At the DFT (r2SCAN) level, KCl$_2$F (space group #123) (remark: doubtful) shows a m$_h$* (harmonic average over directions) of 2.141 mₑ.
According to AM05, CdZn$_3$Ge$_2$O$_8$ (space group #166) has a m$_h$* (harmonic average over directions) of 1.241 mₑ.
At the DFT (r2SCAN) level, Sc3AlCrN5 (space group Pm) shows a cell volume per atom of 10.7 Å3/atom.
According to hybrid DFT (HSE06), AlSi7C7N (space group R3m) has a density of 3.24 g/cc and a ΔE vs. competing phases of 80 meV atom⁻¹.
At the r2SCAN+rVV10 level, Th(NO$_3$)$_2$(OH)$_2$·2H$_2$O (space group #15) shows a K of 38.5 GPa.
According to Boltzmann equation in r2SCAN+U, with Ni's mass set to 235, Ni$_2$Ge$_3$O$_8$ (space group #12) (temperature: 300, grain: 50, mass of: Ni, mass: 235.0) (remark: without scattering by spins) has a κ$_{lat}$,b(300 K) from r²SCAN+U BTE calculations with the mass of one atomic species changed of 12.82 W/mK, a r²SCAN+U Boltzmann transport lattice thermal conductivity κ$_{lat}$ along c at 300 K with one element assigned a different mass of 16.04 W/mK and an average lattice thermal conductivity for a grain size of 50 nm at 300 K (BTE, r2SCAN+U, atomic mass of one element changed) of 5.18 W/mK.
At the DFT (r2SCAN) level, MgNi$_4$Si$_2$ (space group #140) shows a shear modulus μ of 47.7 GPa, a Young's modulus E of 131 GPa, a Poisson ratio (ν) of 0.37, a density of 6.01 g/cc, a K of 169 GPa and a universal anisotropy index (5G_V/G$_R$ + K$_V$/K$_R$ − 6) of 1.2.
At the DFT (r2SCAN) level, Ce$_3$Ga$_4$Cl (space group #140) shows a ρλ product along the least favorable axis of 37.1 ×10⁻¹⁶ Ω m² and a transport spin polarization P$_t$ of -29 %.
At the DFT (r2SCAN) level, CaEu(OH)$_2$I$_2$ (space group #8) shows an energy above hull (E$_{hull}$) of 4 meV atom⁻¹, a cohesive energy E$_c$ of 4.14 eV atom⁻¹, a density of 4.51 g/cc and a formation energy E$_f$ calculated with spin–orbit coupling (SOC) of -1.985 eV atom⁻¹.
At the PET-OMAD-S (machine-learned potential) level, GaAl$_4$As$_5$ (space group #119) shows a minimum optical phonon frequency ω$_{min}$ at the Γ point (imaginary modes negative) of 62.75 cm-1.
At the DFT (r2SCAN) level, Sr3Zn4Ga2 (space group C2/m) shows a plasma frequency of 3.77 eV, an rms Fermi velocity ⟨v_F²⟩^(1/2) of 4.89 ×10⁵ m/s, an electrical resistivity times electron MFP of 18.3 ×10⁻¹⁶ Ω m², a min. plasma freq. of 3.07 eV, a max. plasma freq. of 4.40 eV and a resistivity–mean free path product along the best axis of 13.8 ×10⁻¹⁶ Ω m².
At the r2SCAN+rVV10 level, C$_{18}$H$_{20}$O$_8$P$_2$Pb (space group #5) shows an electron density-of-states effective mass of 5.6 mₑ, a CB effective density of states at 300 K of 3.3e+20 cm⁻³, an energy separation between the two lowest conduction bands of 0.01 eV, an effective mass of holes of 3.2 mₑ, a density-of-states mass m$_d$* for holes of 5.0 mₑ and a N$_v$ at 300 K of 2.8e+20 cm⁻³.
According to DFT (r2SCAN), Ba$_4$Ir$_2$O$_9$ (space group #164) has a density of 7.50 g/cc, a ΔE vs. competing phases of 25 meV atom⁻¹, a cohesive energy E$_c$ of 5.27 eV atom⁻¹ and a total DOS at the Fermi energy of 0.17 per eV per atom.
According to r2SCAN+U, Ti7Cl16 (space group P21/c) has a Bader partial charge averaged over Ti sites of 1.66 e and a Bader partial charge averaged over Cl sites of -0.73 e.
At the hybrid DFT (HSE06) level, Si on the Ga site in MgGa$_2$SiN$_4$ (space group #121) shows a (1+/0) thermodynamic transition level above the valence band edge of 4.15 eV and a (1+/0) thermodynamic transition level below the conduction band edge of 0.05 eV.
At the DFT (r2SCAN) level, Sc2Zr5GeSe14 (space group P-1) shows a Debye sound velocity of 2.25 km s⁻¹, a maximum speed of sound in any direction of 4.62 km s⁻¹, a minimum sound velocity over all directions of 1.58 km s⁻¹, an acoustic impedance Z (polycrystal) of 17.6 MRayl and an amorphous limit of the lattice thermal conductivity at 300 K from the Cahill model of 0.47 W/mK.